Simulation summary

Formula & Space group & Method & Number of electrons in occupied 3d states per V atom & Occupied V 3d band center relative to the Fermi level [eV] & Number of electrons in occupied 3d states per Ni atom & Occupied Ni 3d band center relative to the Fermi level [eV] & Number of electrons in occupied 4s states per Ga atom & Occupied Ga 4s band center relative to the Fermi level [eV] \\
\hline
VNi4Ga & C2/m & r²SCAN & 3.9 & -2.53 & 8.8 & -2.14 & 1.3 & -7.77 \\